[HSE06] ordered PbSe₀.₅Te₀.₅ (Pmm2, no. 25), uniaxially strained by +2.4% along [010], zero transverse strain: average nearest-neighbor distance ⟨dNN⟩ = 3.060 Å, min. Pb–1NN distance = 2.958 Å, first-shell Pb bond distance (max.) = 3.470 Å
[r2SCAN] Ti₄WRu₃(110) slab (P4/mmm, no. 123), slab thickness = 8.6 Å: average nearest-neighbor distance ⟨dNN⟩ = 2.595 Å, extent of the slab's atomic coordinates along the surface normal = 6.530 Å, minimum interatomic distance = 2.518 Å
[r2SCAN] MgZr₂Pt₉ (P4/mmm, no. 123), ε_biax = +2% in the (110) plane, all other strains zero: average nearest-neighbor distance ⟨dNN⟩ = 2.825 Å, min. Zr–1NN distance = 2.820 Å, first-shell Zr bond distance (max.) = 2.916 Å
[HSE06] ZnAlAsSe(112̄0) slab (R3m, no. 160), slab thickness = 6.0 Å: average nearest-neighbor distance ⟨dNN⟩ = 2.407 Å, extent of the slab's atomic coordinates along the surface normal = 4.473 Å, minimum interatomic distance = 2.369 Å
[HSE06+D3] C₄H₈N₂O₄ (C2/m, no. 12), +2.4% [100]/[010] shear strain: average nearest-neighbor distance ⟨dNN⟩ = 1.125 Å, min. O–1NN distance = 1.253 Å, first-shell O bond distance (max.) = 1.254 Å
[r2SCAN] VW₈Mo₄(101̄1) slab (R3̄m, no. 166), slab thickness = 3.8 Å: average nearest-neighbor distance ⟨dNN⟩ = 2.458 Å, extent of the slab's atomic coordinates along the surface normal = 2.771 Å, minimum interatomic distance = 2.321 Å
[r2SCAN] InAl4PSb4 (I-4), (100) surface, 19.2 Å film: average nearest-neighbor distance ⟨dNN⟩ = 2.569 Å, extent of the slab's atomic coordinates along the surface normal = 18.56 Å, minimum interatomic distance = 2.395 Å
[PBEsol] Fe₅Co₄Pt (P4/mmm, no. 123), uniaxially strained by +3.6% along [001], zero transverse strain: average nearest-neighbor distance ⟨dNN⟩ = 2.470 Å, min. Pt–1NN distance = 2.696 Å, first-shell Pt bond distance (max.) = 2.752 Å